Formula & Symmetry & System & Method & Remark & Result \\
\hline
MgZn2Se3 & Cc, no. 9 & point defect Fe(Mg) & r2SCAN with HSE06 band edges & - & PL FWHM (300 K, electron capture, initial charge +1) 0.28 eV \\
β-BaZrF6 & - & point defect F(i) & r2SCAN with HSE06 band edges & - & PL FWHM (300 K, electron capture, initial charge 0) 0.99 eV \\
La2MgZnTe5 & Cmc2_1, no. 36 & point defect v(Te), on the 4a site, fractional coordinates 0, 0.29, 0.02 & r2SCAN+rVV10 with HSE06 band edges & further charges may be stable & 300 K emission peak width (FWHM) for capture of a VBM hole by the +1 charge state 0.30 eV \\
B2AsP & P-4m2, no. 115 & point defect As(B) & r2SCAN with HSE06 band edges & - & PL FWHM (300 K, electron capture, initial charge +2) 0.26 eV \\
β-GaSe & P6_3/mmc, no. 194 & point defect v(Ga) & r2SCAN+rVV10 with HSE06 band edges & further charges may be stable & 300 K emission peak width (FWHM) for capture of a VBM hole by the -2 charge state 0.34 eV \\
rutile SnO2 & P42/mnm & Sn vacancy & r2SCAN with HSE06 band edges & - & PL FWHM (300 K, electron capture, initial charge +1) 0.47 eV \\
Sr2InTaO6 & C2/m, no. 12 & point defect N(O), Wyckoff 8j, x = 0.04, y = 0.26, z = 0.3 & r2SCAN with HSE06 band edges & further charges may be stable & PL FWHM (300 K, electron capture, initial charge 0) 0.71 eV \\
NZP-type RbZr2(PO4)3 & - & point defect Al(Zr) & r2SCAN with HSE06 band edges & further charges may be stable & PL FWHM (300 K, electron capture, initial charge 0) 0.90 eV \\
ZnAlAsSe & R3m, no. 160 & point defect F(Se) & r2SCAN with HSE06 band edges & - & 300 K emission peak width (FWHM) for capture of a VBM hole by the -1 charge state 0.40 eV \\
Sr2Si2Se5 & P2_1/c, no. 14 & point defect v(Si), 4e Wyckoff site, (x, y, z) = (0.49, 0.02, 0.69) & r2SCAN+rVV10 with HSE06 band edges & further charges may be stable & 300 K emission peak width (FWHM) for capture of a VBM hole by the -1 charge state 0.55 eV \\
orthorhombic Ba2SiO4 & Pnma, no. 62 & point defect Ni(Si) & r2SCAN with HSE06 band edges & - & 300 K emission peak width (FWHM) for capture of a VBM hole by the -2 charge state 0.67 eV \\
Mg3ZnO4 & Pm-3m, no. 221 & point defect O(i) & r2SCAN with HSE06 band edges & further charges may be stable & 300 K emission peak width (FWHM) for capture of a VBM hole by the -2 charge state 0.80 eV \\
Li2In2SiSe6 & Cc & interstitial H & r2SCAN+rVV10 with HSE06 band edges & - & 300 K emission peak width (FWHM) for capture of a VBM hole by the -1 charge state 0.41 eV \\
ZnGa3ON3 & P1, no. 1 & point defect C(N), on the 1a site, fractional coordinates 0.49, 0.5, 0.19 & r2SCAN with HSE06 band edges & - & PL FWHM (300 K, electron capture, initial charge 0) 0.33 eV \\
orthorhombic PbO & - & point defect N(O) & r2SCAN+rVV10 with HSE06 band edges & - & PL FWHM (300 K, electron capture, initial charge 0) 0.38 eV \\
M'-LuTaO4 & P2/c & O vacancy, site 4g at 0.27 0.43 -0.0 & r2SCAN with HSE06 band edges & further charges may be stable & 300 K emission peak width (FWHM) for capture of a VBM hole by the 0 charge state 0.61 eV \\
TiO2-II & Pbcn & C on O's site & r2SCAN with HSE06 band edges & further charges may be stable & 300 K emission peak width (FWHM) for capture of a VBM hole by the -2 charge state 0.57 eV \\
monoclinic HfO2 & P21/c & O vacancy, site 4e at 0.43 0.17 0.66 & r2SCAN with HSE06 band edges & further charges may be stable & 300 K emission peak width (FWHM) for capture of a VBM hole by the +1 charge state 0.66 eV \\
La3GaO6 & Cmc2_1, no. 36 & point defect Cr(Ga) & r2SCAN with HSE06 band edges & - & 300 K emission peak width (FWHM) for capture of a VBM hole by the 0 charge state 0.74 eV \\
Ca2Ge7O16 & P-4b2 & Sb on Ge's site, site 8i at 0.07 0.19 0.49 & r2SCAN with HSE06 band edges & further charges may be stable & 300 K emission peak width (FWHM) for capture of a VBM hole by the -1 charge state 0.77 eV \\
orthorhombic FeS2 & - & point defect O(S) & r2SCAN with HSE06 band edges & - & 300 K emission peak width (FWHM) for capture of a VBM hole by the -1 charge state 0.37 eV \\
SrB2S4 & P2_1/c, no. 14 & point defect v(B), 4e Wyckoff site, (x, y, z) = (0.47, 0.58, 0.57) & r2SCAN with HSE06 band edges & further charges may be stable & PL FWHM (300 K, electron capture, initial charge -2) 0.51 eV \\
BeCN2 & I-4m2 & interstitial H & r2SCAN with HSE06 band edges & - & PL FWHM (300 K, electron capture, initial charge 0) 0.68 eV \\
I-Cu2WS4 & - & point defect v(S) & r2SCAN+rVV10 with HSE06 band edges & - & PL FWHM (300 K, electron capture, initial charge +1) 0.30 eV \\